Computed values

crystal & symmetry & system & functional & remark & result \\
\hline
wurtzite AlN & P63mc & Be on Al's site next to Sc on Al's site & HSE06 & - & ε(+1/0) − E_v 0.05 eV; E_c − ε(+1/0) 5.55 eV; ε(0/-1) − E_v 1.00 eV; E_c − ε(0/-1) 4.60 eV \\
antifluorite dimagnesium carbide & - & B atom occupying a C lattice site (BC) & HSE06 & - & ε(+1/0) − E_v 0.25 eV; E_c − ε(+1/0) 1.15 eV; ε(0/-1) − E_v 0.60 eV; E_c − ε(0/-1) 0.80 eV \\
diantimony trioxide (Sb₂O₃) & No. 56 & O vacancy (VO), site 4c at 0.25 0.25 0.52 & r2SCAN with HSE06 band edges & further charges may be stable & ε(+2/0) − E_v 2.04 eV; E_c − ε(+2/0) 1.15 eV \\
Al1 In1 P2 & No. 122 & H at an interstitial site (Hᵢ) & DD-RSH-CAM & - & ε(+1/-1) − E_v 1.52 eV; E_c − ε(+1/-1) 0.95 eV \\